Computed values

Ti$_2$Ni$_5$Ir (Pbam), 193Ir Mössbauer parameters by r2SCAN -> isomeric shift of iridium referred to Ir metal 1.39 mm/s
AcCoIrO$_6$ (P312), 193Ir Mössbauer parameters by r2SCAN -> isomeric shift of iridium referred to Ir metal 0.65 mm/s
FeRuIr$_2$ (P4/mmm), 193Ir Mössbauer parameters by r2SCAN -> isomeric shift of iridium referred to Ir metal 0.67 mm/s
YIrZn$_{11}$ (C2/m), 193Ir Mössbauer parameters by r2SCAN -> isomeric shift of iridium referred to Ir metal -0.44 mm/s
Ba6RhIr (C2/m), 193Ir Mössbauer spectrum by r2SCAN+rVV10 -> isomeric shift of iridium referred to Ir metal 3.07 mm/s
Rh$_3$IrPt$_4$ (C2/m), 193Ir Mössbauer parameters by r2SCAN -> isomeric shift of iridium referred to Ir metal -0.11 mm/s